DFT results

Cs3In2Br9 (P63/mmc, #194), (0001) surface plane, Cs-terminated, with 3 Br beneath, from the bulk band edges | r2SCAN+rVV10 | E_vac − E_CBM 3.84 eV
K5H3F2 (C2/m, #12), (010) surface plane, thickness t = 7.7 Å | DFT (LDA) | E_vac − E_CBM 1.05 eV